1. USiAsO in #59: r²SCAN As 4s orbital occupancy per atom 1.5, centroid of the occupied As 4s PDOS (E_F = 0) -11.11 eV, As 4p orbital occupancy per atom 3.5, centroid of the occupied As 4p PDOS (E_F = 0) -3.09 eV, O 2p orbital occupancy per atom 4.6, centroid of the occupied O 2p PDOS (E_F = 0) -5.69 eV
2. C13H9MnNO5 in #74: r2SCAN+rVV10 N 2p orbital occupancy per atom 2.2, mean energy of the filled nitrogen 2p states measured from the valence band edge -8.11 eV, H 1s orbital occupancy per atom 0.6, mean energy of the filled hydrogen 1s states measured from the valence band edge -7.42 eV, Mn 3d orbital occupancy per atom 5.2, mean energy of the filled manganese 3d states measured from the valence band edge -1.80 eV
3. Nb6PdPt in Pm-3: r²SCAN Nb 4d orbital occupancy per atom 4.2, centroid of the occupied Nb 4d PDOS (E_F = 0) -2.27 eV, Pd 4d orbital occupancy per atom 9.0, centroid of the occupied Pd 4d PDOS (E_F = 0) -3.99 eV, Pt 5d orbital occupancy per atom 8.7, centroid of the occupied Pt 5d PDOS (E_F = 0) -4.45 eV
4. NaTl2SbO6 in R3: r²SCAN Tl 6s orbital occupancy per atom 0.8, mean energy of the filled thallium 6s states measured from the valence band edge -4.98 eV, Tl 6p orbital occupancy per atom 0.7, mean energy of the filled thallium 6p states measured from the valence band edge -2.56 eV, Sb 5s orbital occupancy per atom 0.7, mean energy of the filled antimony 5s states measured from the valence band edge -7.19 eV
5. PuMnBe2H8 in #162: r²SCAN Pu 6d orbital occupancy per atom 1.9, mean energy of the filled plutonium 6d states measured from the valence band edge -4.26 eV, Pu 5f orbital occupancy per atom 5.3, mean energy of the filled plutonium 5f states measured from the valence band edge -1.17 eV, Mn 3d orbital occupancy per atom 6.3, mean energy of the filled manganese 3d states measured from the valence band edge -2.10 eV
6. Rb2TcBr4Cl2 in #139: r2SCAN+rVV10 Cl 3p orbital occupancy per atom 5.5, mean energy of the filled chlorine 3p states measured from the valence band edge -2.17 eV
7. Rh4SbAs3 in Pm: r²SCAN Rh 4d orbital occupancy per atom 8.3, centroid of the occupied Rh 4d PDOS (E_F = 0) -3.20 eV, Sb 5s orbital occupancy per atom 1.6, centroid of the occupied Sb 5s PDOS (E_F = 0) -10.58 eV, Sb 5p orbital occupancy per atom 3.1, centroid of the occupied Sb 5p PDOS (E_F = 0) -4.64 eV
8. Ba2CoUO6 in #225: r2SCAN+U Ba 5p orbital occupancy per atom 5.9, mean energy of the filled barium 5p states measured from the valence band edge -11.60 eV, Co 3d orbital occupancy per atom 7.1, mean energy of the filled cobalt 3d states measured from the valence band edge -2.68 eV, U 6d orbital occupancy per atom 1.9, mean energy of the filled uranium 6d states measured from the valence band edge -3.82 eV
9. ScAu6In in C2/m: r²SCAN In 5p orbital occupancy per atom 2.5, centroid of the occupied In 5p PDOS (E_F = 0) -4.10 eV
10. Ba5AgIn2 in #140: r²SCAN Ba 5p orbital occupancy per atom 6.0, centroid of the occupied Ba 5p PDOS (E_F = 0) -14.49 eV, Ag 4d orbital occupancy per atom 9.9, centroid of the occupied Ag 4d PDOS (E_F = 0) -4.62 eV, In 5s orbital occupancy per atom 1.6, centroid of the occupied In 5s PDOS (E_F = 0) -4.98 eV
11. Sc3ZrSi8 in #25: r²SCAN Sc 3d orbital occupancy per atom 2.1, centroid of the occupied Sc 3d PDOS (E_F = 0) -2.07 eV, Zr 4d orbital occupancy per atom 3.3, centroid of the occupied Zr 4d PDOS (E_F = 0) -2.58 eV, Si 3p orbital occupancy per atom 2.8, centroid of the occupied Si 3p PDOS (E_F = 0) -3.35 eV
12. Ca4InGa in #15: r²SCAN In 5s orbital occupancy per atom 1.6, centroid of the occupied In 5s PDOS (E_F = 0) -5.13 eV, In 5p orbital occupancy per atom 3.8, centroid of the occupied In 5p PDOS (E_F = 0) -0.98 eV, Ga 4s orbital occupancy per atom 1.6, centroid of the occupied Ga 4s PDOS (E_F = 0) -5.71 eV